Simulation summary

The (100) surface of SrIrGa3 (space group Cmcm) was studied in DFT (r2SCAN), where its vacuum work function equals 3.56 eV.
The (211) surface of HoIn (space group Pm-3m) was studied in DFT (r2SCAN), where its vacuum work function equals 3.37 eV.
A (71-1) slab of Fe13Ge2 (space group No. 12) was studied in DFT (r2SCAN), where its vacuum work function equals 4.70 eV.
A (10-11) slab of EuAu3(CN)6·3H2O (space group No. 193) (terminated by H (out of EuCHO), with H, a half layer of N, O (out of NO), a half layer of C, 0.5 Au (out of 3 Au), a half layer of C, N (out of NO), a half layer of N, H, H (out of CH), EuCO (out of EuCHO), H, H, NO (out of N2O) and C beneath) was studied in r2SCAN+rVV10, where its vacuum work function equals 5.38 eV.
A (112) slab of PtNi3 (space group No. 139) (PtNi3-terminated, with PtNi3 beneath) was studied in DFT (r2SCAN), where its vacuum work function equals 4.93 eV.
A (101) slab of In2Au2La (space group No. 139) (In-terminated, with Au beneath) was studied in DFT (r2SCAN), where its vacuum work function equals 4.15 eV.
The (02-21) surface of MnCoAs2 (space group P-3m1) was studied in DFT (r2SCAN), where its vacuum work function equals 4.88 eV.
A (110) slab of NbEuO3 (space group No. 74) (terminated by a half layer of Nb, with O beneath) was studied in DFT (r2SCAN), where its vacuum work function equals 2.43 eV.
Within DFT (r2SCAN), a (011) slab of ZnAuCa2 (space group No. 38) (Ca-terminated, with Au beneath) is found to have a vacuum work function of 2.53 eV.
A (210) slab of IrTa2Si (space group No. 86) was studied in DFT (r2SCAN), where its vacuum work function equals 4.35 eV.
Within DFT (r2SCAN), the (110) surface of Nb5Cu4Si4 (space group I4/m) is found to have a vacuum work function of 4.22 eV.
A (100) slab of Fe2Sc3Si3 (space group No. 63) (Fe2Sc3Si3-terminated, with Fe2Sc3Si3 beneath) was studied in DFT (r2SCAN), where its vacuum work function equals 4.11 eV.
Within DFT (r2SCAN), a (001) slab of ReSc3O (space group No. 12) is found to have a vacuum work function of 2.54 eV.
Within DFT (r2SCAN), a (011) slab of MnZrSi2 (space group No. 71) (Si-terminated, with Mn beneath) is found to have a vacuum work function of 4.45 eV.
The (310) surface of Co5SiB2 (space group I4/mcm) was studied in DFT (r2SCAN), where its vacuum work function equals 4.76 eV.
Within DFT (r2SCAN), a (100) slab of Ag3HfSc4 (space group No. 123) (terminated by Ag (out of HfAg3), with 4 Sc beneath) is found to have a vacuum work function of 3.54 eV.
The (10-12) surface of Zr5Si3B (space group P63/mcm) was studied in DFT (r2SCAN), where its vacuum work function equals 3.81 eV.
The (100) surface of ScZr2Ni2 (space group P4/mbm) (14.5 Å film) was studied in r2SCAN+rVV10, where its vacuum work function equals 3.92 eV.
A (100) slab of GaPdY (space group No. 62) (Ga-terminated, with Pd beneath) was studied in DFT (r2SCAN), where its vacuum work function equals 4.39 eV.
Within DFT (LDA), a (104) slab of ZnIr4Sc3 (space group No. 123) is found to have a vacuum work function of 4.55 eV.
Within DFT (r2SCAN), the (10-10) surface of Ba3Al5 (space group P63/mmc) (ending in 2 Ba over 2 Al) is found to have a vacuum work function of 2.24 eV.
Within DFT (r2SCAN), a (100) slab of B20 iron germanide (space group No. 198) (Ge-terminated, with Fe beneath) is found to have a vacuum work function of 4.49 eV.
Within DFT (r2SCAN), a (102) slab of Nb3O5 (space group No. 9) (Nb3O5-terminated, with Nb3O5 beneath) is found to have a vacuum work function of 4.16 eV.